First-principles data

compound, space group, theory, result
Zr4NiCuP2, Pm, r²SCAN, average Bader volume of Zr 14.9 Å³; average Bader volume of Ni 17.5 Å³; average Bader volume of Cu 17.6 Å³; average Bader volume of P 20.2 Å³
Au13Si2, P-1, r²SCAN, average Bader volume of Au 19.3 Å³; average Bader volume of Si 10.4 Å³
Sr3WO5Cl2, Cmcm, r²SCAN, average Bader volume of Sr 18.1 Å³; average Bader volume of W 9.8 Å³; average Bader volume of O 15.2 Å³; average Bader volume of Cl 31.8 Å³
Ta4Ru5Ge, P4/mmm, r²SCAN, average Bader volume of Ta 13.4 Å³; average Bader volume of Ru 17.4 Å³; average Bader volume of Ge 12.6 Å³